{"formula": "alpha-UNa₂O₄", "xc": "a calculation of effective masses (r2SCAN on HSE06's structure, without spin-orbit coupling)", "remark": "or more", "maximum directional electron effective mass [m_e]": 50}